Simulation summary

AuYO₂ (P6₃/mmc) / hybrid DFT (HSE06) / net moment per formula unit: 0.00 μB
LiMgPtGa (P63mc) / r²SCAN+rVV10 / net moment per formula unit: 0.00 μB
CrHf (P6̄m2) / PW91 (remark: another spin order may be lower) / total spin moment: 2.21 μB/formula unit
InPd₂La (P6₃/mmc) / DFT (r2SCAN) / total magnetic moment: 0.00 μB/formula unit
NbMoCo4 (P-3m1) / HSEsol (remark: doubtful; another spin order may be lower) / magnetic moment: 8.59 μB per formula unit
MnFe (Cmmm) / DFT (r2SCAN) (remark: doubtful: it relaxed to a cell whose proportions differ from the given one's by over 8%; other calculations of this phase find no net moment) / net moment m per formula unit: 2.29 Bohr magnetons
Zn₇BeLi₂₄P₄ (P3m1) / DFT (r2SCAN) / net magnetic moment: 0.00 μB per formula unit
C6H15Cl3CuN2O (Pna21) / HSE06+D3(BJ) (remark: another spin order may be lower) / total magnetic moment: 1.00 μB/formula unit
Mo₄P₃Te₂ (R3m) / r²SCAN+D4 / magnetic moment: 0.00 μB/formula unit
Pd₂Sm₅Sb (I4/mcm) / DFT (r2SCAN) (remark: 4f moments left out) / net magnetic moment: 0.00 μB per formula unit
Ag₂GdSi₂ (I4/mmm) / DFT (PBEsol) (remark: other calculations of this phase find no net moment) / total magnetic moment per formula unit: 6.96 μB
SnCa₂NaH (P4/mmm) / r²SCAN+rVV10 / net magnetic moment: 0.00 μB per formula unit
FePrB₄ (Pbam) / DFT (r2SCAN) (remark: 4f moments left out) / total magnetic moment: 1.96 μB/formula unit
Fe₂CsAs₂ (I4/mmm) / DFT (r2SCAN) (remark: other calculations of this phase find no net moment) / magnetic moment: 2.31 μB/formula unit
Rh₃DyC (Pm3̄m) / revPBE+U (remark: other calculations of this phase find no net moment) / net magnetic moment: 4.98 μB per formula unit
CrV2MoO6 (R3) / r²SCAN+U / total magnetic moment: 0.00 μB/formula unit